Calculated properties

MACE-MPA-0 (machine-learned potential) gives Mn2Co3Ga (P-3m1) a unit cell volume of 142.2 Å³ and a number of formula units Z of 2.
r2SCAN meta-GGA gives Pt3Rh2Fe3 (Immm, no. 71) a unit cell volume of 224.2 Å³ and a number of formula units Z of 2.